## Chevrel-phase Mo3Te4 (10-11) on a hexagonal AlN (11-20) substrate
r²SCAN+rVV10 with HSE06 band edges results
remark: this method failed a lab check: a barrier's change between two metals on one substrate
n-type SBH: 3.40 eV
p-type SBH: 2.24 eV